Computed values

r2SCAN+rVV10 and r2SCAN run on BaSb (P-62m) (remark: signs depend on the cell's orientation) finished: piezoelectric strain coefficient d11 = -1.5 pC/N
DFT-r2SCAN run on Y2Ag2SeS3 (Cm) (remark: signs depend on the cell's orientation) finished: piezoelectric strain coefficient d31 = 3.6 pC/N, piezoelectric strain coefficient d32 = -3.3 pC/N, piezoelectric strain coefficient d33 = 0.2 pC/N, piezoelectric strain coefficient d35 = -0.2 pC/N
DFT-r2SCAN run on BPSe4 (I-4) (remark: signs depend on the cell's orientation) finished: piezoelectric strain coefficient d14 = -2.2 pC/N, piezoelectric strain coefficient d15 = 2.0 pC/N, piezoelectric strain coefficient d31 = -0.1 pC/N, piezoelectric strain coefficient d36 = 1.3 pC/N
DFT-r2SCAN run on HfSnSi2O7 (C2) (remark: signs depend on the cell's orientation) finished: piezoelectric strain coefficient d14 = -42.9 pC/N, piezoelectric strain coefficient d16 = 42.4 pC/N, piezoelectric strain coefficient d21 = 0.0 pC/N, piezoelectric strain coefficient d22 = -0.9 pC/N, piezoelectric strain coefficient d23 = 0.2 pC/N, piezoelectric strain coefficient d25 = -2.6 pC/N
r2SCAN and HSE06 run on BaIrTeO6 (P312) (remark: signs depend on the cell's orientation) finished: piezoelectric strain coefficient d14 = -3.4 pC/N, piezoelectric strain coefficient d22 = -2.2 pC/N
DFT-r2SCAN run on BaGeB2S6 (P1) (remark: signs depend on the cell's orientation) finished: piezoelectric strain coefficient d31 = 1.3 pC/N, piezoelectric strain coefficient d32 = 0.5 pC/N, piezoelectric strain coefficient d33 = -6.0 pC/N, piezoelectric strain coefficient d34 = 4.7 pC/N, piezoelectric strain coefficient d35 = -5.7 pC/N, piezoelectric strain coefficient d36 = -7.9 pC/N
DFT-r2SCAN run on Cu2CdGeSe2S2 (C2) (remark: signs depend on the cell's orientation) finished: piezoelectric strain coefficient d14 = -0.5 pC/N, piezoelectric strain coefficient d16 = 2.8 pC/N, piezoelectric strain coefficient d21 = 1.9 pC/N, piezoelectric strain coefficient d22 = 0.7 pC/N, piezoelectric strain coefficient d23 = -2.5 pC/N, piezoelectric strain coefficient d25 = -1.3 pC/N
r2SCAN+rVV10 and r2SCAN run on Mg2TeSe (I-42d) (remark: signs depend on the cell's orientation) finished: piezoelectric strain coefficient d14 = -8.9 pC/N, piezoelectric strain coefficient d36 = -8.6 pC/N